{"formula": "NbMoGaC", "sg": "P-3m1", "xc": "r²SCAN", "relative spread of the superconducting gap over the Fermi surface (r2SCAN, with any SOC correction) [%]": 113, "clean-limit London penetration depth (r2SCAN, with any spin-orbit correction) [nm]": 59, "clean-limit coherence length (r2SCAN, with any SOC correction) [nm]": 51, "r2SCAN λ⟨ω²⟩ with spin-orbit correction where applied [meV²]": 864, "logarithmic moment ω_log of the Eliashberg spectral function at the r2SCAN level, after any spin-orbit correction [meV]": 23.4}